Computed values

formula & space group & theory & remark & result \\
\hline
AuBiCaCeO$_6$ & P2/m & DFT (PBEsol) & - & total magnetic moment per formula unit 0.00 μB \\
LaFeO4 & Cmc21 & r2SCAN+U & the magnetic order is undecided & total magnetic moment per formula unit 3.38 μB \\
cubic nickel(II) oxide & - & DFT (PBE) & not the ground state; doubtful & net moment 1.76 μB per formula unit \\
P$_4$SiSr$_2$ & I$\bar{4}$2d & r2SCAN+rVV10 & - & magnetic moment per formula unit 0.00 μB \\
Ir$_2$O$_6$Sr & P$\bar{3}$1m & r2SCAN meta-GGA & the magnetic order is undecided & magnetic moment 0.00 μB per formula unit \\
hafnium nitride & R$\bar{3}$m & DFT (PBEsol) & - & total spin moment per formula unit 0.00 μB \\
CF$_5$MnO$_3$Sr$_2$ & P2$_1$/c & r2SCAN+U & the magnetic order is undecided & total magnetic moment per formula unit 4.00 μB \\
Br$_2$CsF & P4/mmm & r2SCAN+rVV10 & - & magnetic moment 0.00 μB per formula unit \\
stannite Cu$_2$SiTe$_4$Zn & - & r2SCAN meta-GGA & - & magnetic moment per formula unit 0.00 μB \\
Zr2TiSe2S4 & P-3m1 & r2SCAN+D4 & - & magnetic moment per formula unit 0.00 μB \\
silicon nitride imide & Cmc2$_1$ & r2SCAN+rVV10 & - & net magnetic moment per formula unit 0.00 μB \\
HoN & Fm-3m & DFT (PBE) & 4f moments left out & net magnetic moment 0.00 μB per formula unit \\
CaCu$_4$Y$_2$ & Immm & r2SCAN meta-GGA & - & net moment per formula unit 0.00 μB \\
AlNi6Ga & P4/mmm & r2SCAN meta-GGA & - & magnetic moment 1.86 μB per formula unit \\
AuF$_8$Pd$_2$ & C2/m & r2SCAN meta-GGA & - & total magnetic moment 0.00 μB/formula unit \\
Au$_3$Bi$_2$PbPt$_2$Sc$_5$Sn$_2$ & Imm2 & HSE06 hybrid DFT & - & total magnetic moment per formula unit 0.00 μB \\
Cr3NbHf2N6 & P3m1 & HSE03 & another spin order may be lower & total spin moment per formula unit 7.91 μB \\
Ag$_2$Cu$_6$Ni$_3$Rh & I4mm & HSE06 hybrid DFT & another spin order may be lower & magnetic moment per formula unit 1.86 μB \\
Bi2FeAlO6 & P4/mmm & SCAN & doubtful; another spin order may be lower & total magnetic moment 4.68 μB/formula unit \\
CsLiCl2 & P4/nmm & r2SCAN meta-GGA & - & magnetic moment 0.00 μB/formula unit \\
rubidium auride & Fm$\bar{3}$m & r2SCAN+rVV10 & - & magnetic moment 0.00 μB per formula unit \\
VCd3 & Pm-3m & DFT-LDA & not the ground state; doubtful: the cells may be in different spin or electronic states, so their differences needn't come from the stated change & magnetic moment 1.39 μB/formula unit \\
Nb$_3$O$_{16}$Ti$_3$W$_2$ & C2/m & optB86b-vdW & - & total magnetic moment per formula unit 0.00 μB \\
tetragonal STO & I4/mcm & r2SCAN+rVV10 & - & total magnetic moment 0.00 μB per formula unit \\
Ag$_3$GaSc$_4$ & P4/mmm & DFT (PBEsol) & - & total spin moment per formula unit 0.00 μB \\
HTe$_3$Th$_2$ & Pnma & r2SCAN meta-GGA & - & total spin moment per formula unit 0.00 μB \\
Ag$_2$AsSe$_3$ & Imm2 & r2SCAN+rVV10 & - & total magnetic moment per formula unit 0.00 μB \\
KNiAlF6 & Imma & r2SCAN+rVV10 & - & magnetic moment per formula unit 0.00 μB \\
TlUF6 & Fm-3m & r2SCAN+U & - & total spin moment 1.00 μB per formula unit \\
Cu$_3$LaS$_3$ & R$\bar{3}$ & HSE06+D3 & - & magnetic moment per formula unit 0.00 μB \\
CaNi$_8$O$_{16}$Zn$_7$ & R$\bar{3}$m & r2SCAN+U & - & magnetic moment 0.00 μB per formula unit \\
Ge$_2$H$_4$Rb$_5$ & P$\bar{1}$ & r2SCAN meta-GGA & - & net moment 0.00 μB/formula unit \\